Computed values

ZnHfF6 [Fm-3m]; r²SCAN; energy above the convex hull 14 meV/atom; crystal binding energy relative to isolated atoms 5.14 eV atom⁻¹; crystallographic density D_x 4.59 g cm⁻³; SOC-corrected formation energy -3.503 eV atom⁻¹